Calculated properties

r²SCAN gives HfZr2O3 in P-62m a net moment of 0.00 μB/formula unit. r²SCAN predicts that NaK$_2$Si$_3$B$_2$O$_{10}$Cl in P1 has a magnetic moment of 0.00 μB per formula unit. r²SCAN predicts that Ca$_2$Cs in P6$_3$/mmc (remark: the magnetic order is undecided) has a total magnetic moment of 0.00 μB per formula unit. HSE06+D3 predicts that UB2O6 in C2/c has a total magnetic moment per formula unit of 0.00 μB.